Task: estimate the r2SCAN result for monoclinic Cr5Ge3 (Cc).
Answer: cell volume V 474.2 Å³ and number of atoms in the cell 32

Q: What does HSE06 give for tetragonal AlHg2CuSe4 (I-4)?
A: The unit-cell volume (16 atoms) is 405.8 Å³ and the volume per atom is 25.36 Å³.

Task: estimate the r2SCAN result for rhombohedral Zn6CdSe7 (R3m).
Answer: cell volume V (hexagonal axes, 42 atoms) 988.8 Å³

Q: What does r2SCAN give for orthorhombic Ir3CaSi2 (Imma)?
A: The unit cell volume (24 atoms) is 385.7 Å³.

Q: What does r2SCAN give for rhombohedral Hf6C (R-3)?
A: The unit cell volume (hexagonal axes) is 422.1 Å³ and the number of formula units Z is 3.

Q: What does BLYP give for hexagonal CuDyGe (P63mc)?
A: The conventional cell volume (Z = 2) is 120.7 Å³.

Q: What does PBEsol give for MgSn2HgSe4 (Cmmm)?
A: The unit-cell volume is 384.3 Å³ and the number of formula units Z is 2.

Task: estimate the HSE06 result for rhombohedral Sn3CSi (R3m).
Answer: unit-cell volume (hexagonal axes, Z = 6) 698.5 Å³

Task: estimate the r2SCAN result for monoclinic Au2Rb2Cs2PAs (Pm).
Answer: unit-cell volume 274.6 Å³ and number of formula units Z 1

Q: What does r2SCAN give for rhombohedral AuNaC2N2 (R-3)?
A: The unit-cell volume (hexagonal axes, 54 atoms) is 928.5 Å³.

Task: estimate the r2SCAN result for triclinic Be2Sb2O7 (P-1).
Answer: volume of the unit cell (Z = 1) 112.8 Å³ and volume per atom 10.25 Å³

Q: What does PET-OMAD-S (machine-learned potential) give for monoclinic ScSi2NbTe8 (Cm)?
A: The cell volume V (24 atoms) is 646.9 Å³.

Task: estimate the LDA result for trigonal InSiTe3 (P-31m).
Answer: unit-cell volume 298.4 Å³ and number of formula units Z 2

Task: estimate the r²SCANh result for trigonal Ge3Si (P3m1).
Answer: volume of the conventional unit cell 87.52 Å³, number of formula units Z 1 and volume per atom 21.88 Å³

Task: estimate the PBE+D3 result for Pd2MnSn (Fm-3m).
Answer: unit cell volume (Z = 4) 255.2 Å³

Q: What does LDA give for triclinic C4H10S (P1)?
A: The unit cell volume is 239.8 Å³ and the number of formula units Z is 2.

Q: What does rev-vdW-DF2 give for ottemannite Sn2S3 (Pnma)?
A: The cell volume is 472.6 Å³ and the number of formula units Z is 4.

Task: estimate the r²SCAN+U result for BaMnTaO5 (P4/mmm).
Answer: unit-cell volume 261.4 Å³ and number of atoms in the cell 16

Q: What does r2SCAN give for monoclinic In2B (C2)?
A: The unit cell volume is 3120 Å³ and the number of formula units Z is 48.

Task: estimate the r²SCAN+rVV10 result for orthorhombic HgCaSrP2 (Cmc21).
Answer: unit cell volume 489.2 Å³, number of formula units Z 4 and volume per atom 24.46 Å³

Q: What does optB86b-vdW give for trigonal Ge2As2Te5 (P-3m1)?
A: The volume of the unit cell is 246.5 Å³ and the number of formula units Z is 1.

Q: What does LDA give for trigonal Te?
A: The unit-cell volume is 96.33 Å³ and the number of atoms in the cell is 3.

Task: estimate the PBEsol result for orthorhombic Mo4W4Nb3Ta3 (Cmmm).
Answer: unit cell volume (28 atoms) 456.0 Å³

Task: estimate the PBEsol result for orthorhombic Sn2Co2Pd (Pmma).
Answer: unit cell volume (Z = 2) 154.3 Å³